Simulation summary

Compound; Symmetry; Case; Method; Remark; Result
NbCaNa₂F₈; I4̄m2; -; r2SCAN; -; volume magnetization μ_0M 0.079 T
W(110) [Pm3̄n] with a Fe(110) [Im3̄m] overlayer; -; -; r2SCAN+rVV10; -; "interfacial work of separation 4.94 J/m^2; shortest interatomic distance across the interface 2.38 angstrom; contact potential 0.14 eV"
In₃Se₂S₂; C2/m; under biaxial strain of -3% in the (001) plane; r2SCAN+D3(BJ); -; V/N 22.6 Å³ per atom
In2Bi; Fmmm; -; r2SCAN+rVV10; -; (ρλ)_max (worst transport axis) 13.5 ×10⁻¹⁶ Ω m²
Ir₆NiFe; P4/mmm; -; r2SCAN; -; "plasma frequency ω_p 4.56 eV; root mean square (RMS) electron velocity on the Fermi surface 3.32 ×10⁵ m/s; ρ·λ 9.11 ×10⁻¹⁶ Ω m²; minimum plasma energy ħω_p 4.50 eV; max. plasma freq. 4.67 eV; product of resistivity and electron mean free path along the most favourable axis 8.88 ×10⁻¹⁶ Ω m²"
Al₆Ta; -; slab model of the (101) surface, ~8 Å thick ({771} of the parent cubic lattice), outermost Al replaced by Ga; HSEsol; -; density of electronic states g(E) within roughly 0.2 eV on either side of the Fermi level 0.415 states/eV per atom
InCsSiO₄; Imm2; -; r2SCAN; -; "electric field gradient (EFG) V_zz at indium nuclei -7.17 ×10²¹ V/m²; In-site field-gradient asymmetry parameter 0.26; In quadrupolar coupling constant C_Q (absolute value) 134 MHz; max. NQR freq. (In) 22.2 MHz; electric field gradient (EFG) V_zz at silicon nuclei 2.28 ×10²¹ V/m²; Si-site field-gradient asymmetry parameter 0.25"
In₂Ni₃Se₂; R3̄m; at 16 GPa; PBEsol; -; lowest ω_opt(Γ) (< 0 if imaginary) 98.31 cm⁻¹
Rh₃V; Pm3̄m; evaluated at temperature T = 600 K; r2SCAN; "metallic, and in good metals electrons carry most of the heat; by r2SCAN, their part is 70 W/(m K) at 300 K; the lattice part leaves out scattering by electrons, so may be too high"; "lattice thermal conductivity (k_L) 7.1 W/(m·K); lattice thermal conductivity κ_l in the absence of isotopic disorder 7.1 W/(m·K); lattice thermal conductivity at a crystallite size of 100 nm 6.4 W/(m·K); thermal diffusivity of the lattice 2.4 mm²/s; C_V 3.03 MJ/(m³ K); anharmonic linewidth/frequency (heat-capacity-weighted, %) 1.8"
HoGa2; P6/mmm; -; r2SCAN; -; "Ho 5d contribution to N(E_F) in states per eV per Ho atom 0.67; Ga 4s contribution to N(E_F) in states per eV per Ga atom 0.012; Ga 4p contribution to N(E_F) in states per eV per Ga atom 0.16"
BaTiNiAs2; I-4m2; -; r2SCAN; -; bulk modulus 69 GPa
PtOF₂; Pca2₁; -; r2SCAN+rVV10; -; "in-plane effective electron mass m*_e,∥ 1.8 m₀; density-of-states mass of conduction electrons 2.2 m₀; effective conduction band density of states (300 K) 8e+19 per cm³; energy separation to the next conduction band 0.06 eV; effective mass (holes) 10 m₀; in-plane hole mass 8.2 m₀"
SnS(100) [Pnma]/Ba₃As₁₄(010) [P2₁/c] heterointerface; -; -; r2SCAN+rVV10 with HSE06 band edges; -; hole barrier from the film into the substrate 0.75 eV
Na₆O₅AsCl; F4̄3m; -; r2SCAN; -; "electric field gradient (EFG) V_zz at sodium nuclei 2.59 ×10²¹ V/m²; Na-site field-gradient asymmetry parameter 0.28; Na quadrupolar coupling constant C_Q (absolute value) 6.50 MHz; max. NQR freq. (Na) 3.29 MHz; electric field gradient (EFG) V_zz at arsenic nuclei 0.00 ×10²¹ V/m²; electric field gradient (EFG) V_zz at chlorine nuclei 0.00 ×10²¹ V/m²"
Pd₂RhMg₆; P3̄m1; -; r2SCAN; -; computed E_g 0.00 eV
non-crystalline In₀.₆₉Sn₀.₂₁Zn₀.₁O₁.₅₅₅; -; -; r2SCAN+rVV10; "a learned potential made the glass; this method failed its lab check; its conductivities tend to be low"; κ_AF(600 K) 0.883 W/(m·K)
SnPd₅; C2; -; PET-OMAD-S (machine-learned potential); -; formation energy per atom -0.35 eV per atom
greenockite (cadmium(II) sulfide); -; holes; r2SCAN with spin–orbit coupling; -; "Seebeck coefficient α for a doping density of 1e+18/cm³ at 300 K 583 uV/K; Seebeck coefficient α for a doping density of 1e+19/cm³ at 300 K 386 uV/K; Seebeck coefficient α for a doping density of 1e+20/cm³ at 300 K 204 uV/K; Seebeck coefficient α for a doping density of 1e+21/cm³ at 300 K 69 uV/K"
Fe₂CeF₈; Cm; -; r2SCAN+U shifted to the HSE06 gap; -; "index of refraction along b at a wavelength of 589 nm 1.12; refractive index n for 589 nm light polarised normal to (001) 1.29; n_a(589 nm) 1.53"
CdZn2Se3; Cc; -; r2SCAN+rVV10 and r2SCAN; -; "stiffness coefficient c44 20.6 GPa; stiffness coefficient c55 19.9 GPa; stiffness coefficient c66 26.7 GPa; stiffness coefficient c15 9.5 GPa; stiffness coefficient c25 -8.7 GPa; stiffness coefficient c35 0.2 GPa"
Ga₂IrCa₈; C2/m; -; r2SCAN; -; "ħω_p (intraband, unscreened) 1.97 eV; minimum unscreened plasma energy over polarizations 1.89 eV; position of the lowest plasmon resonance 10.61 eV; localised surface plasmon Q factor (−ε_1/ε_2) for 633 nm light 0.28; α_s (opaque sample) 46 %; luminous transmittance T_lum for a 10 nm thin film 33 %"
GdKFr₂Br₆; Fm3̄m; -; r2SCAN+rVV10; -; formation energy per atom -2.08 eV per atom
TiSi₂(010) [Fddd] with a WSi₂(101) [I4/mmm] overlayer; -; -; r2SCAN+rVV10; -; "interfacial work of separation 2.78 J/m^2; shortest interatomic distance across the interface 2.28 angstrom; contact potential 0.80 eV"
Na2AuBi; Cmcm; -; HSE06 with spin–orbit coupling; -; "c-axis Seebeck coefficient α_c (undoped, T = 300 K) 70 uV/K; c-axis Seebeck coefficient α_c (undoped, T = 600 K) -1 uV/K; c-axis Seebeck coefficient α_c (undoped, T = 900 K) -37 uV/K"
molybdenum iron boride; P4/mbm; (1 1 0) slab; r2SCAN; -; surface formation energy 3.44 J/m^2
AlV3O9; C2/c; -; r2SCAN; -; "modulus of rigidity 35.1 GPa; Young's modulus 85.2 GPa; Poisson's ratio 0.21; volumetric mass density 2.84 g/cm³; modulus of hydrostatic compression 48.2 GPa; universal anisotropy 0.57"
PdNiSn4; P4/mmm; +2.25% uniaxial strain along [001]; SevenNet-l3i5 (machine-learned potential); -; "total energy per atom referenced to zero strain 2.151 meV/atom; uniaxial tensile stress (negative in compression) 1.378 GPa"
Ir₂RuCoLa₈; P2/m; -; r2SCAN; -; "Ru 4d PDOS per atom integrated over occupied states 7.4; occupied Ru 4d band center relative to the Fermi level -2.04 eV; Ir 5d PDOS per atom integrated over occupied states 8.0; occupied Ir 5d band center relative to the Fermi level -2.95 eV"
orthorhombic dicalcium germanide; -; (1 0 0) slab, Ca termination above Ca and 2 Ge; r2SCAN; -; surface formation energy 0.74 J/m^2
ScAlN₂(100) [Pmc2₁] [wurtzite (11-20)] with a Sr₃As₄(010) [Fdd2] overlayer; -; -; r2SCAN+rVV10; -; "interfacial work of separation 0.933 J/m^2; shortest interatomic distance across the interface 2.47 angstrom; interface dipole potential step ΔV -0.792 eV"
CaSeF₆; R3̄; -; r2SCAN; -; "electric field gradient (EFG) V_zz at fluorine nuclei 13.7 ×10²¹ V/m²; F-site field-gradient asymmetry parameter 0.08"
SnGa₂Tc; P4₂/mnm; -; r2SCAN+rVV10; -; formation energy per atom -0.14 eV per atom